DFT results

formula  symmetry  functional  result
Li2GeS3  Cmc21  r2SCAN meta-GGA  cell volume 505.2 Å³; number of atoms in the cell 24
Fe₂Ga₂O₅  P3̄m1  r²SCAN+rVV10  volume of the unit cell (9 atoms) 97.63 Å³
Rb₂PtCl₃Br₃  R3m  GGA-PBE  unit-cell volume (hexagonal axes, Z = 3) 873.6 Å³
Nb₂CN  Imm2  r2SCAN meta-GGA  unit cell volume 89.41 Å³; number of formula units Z 2